Simulation summary

When monoclinic Fe2VSe3 (P2_1/m) (scheme: MBD-FI, parts: layers) is calculated with HSE06+MBD-FI (on r²SCAN+rVV10's structures), the E_exf (HSE06+MBD-FI) is 21.15 meV/Å².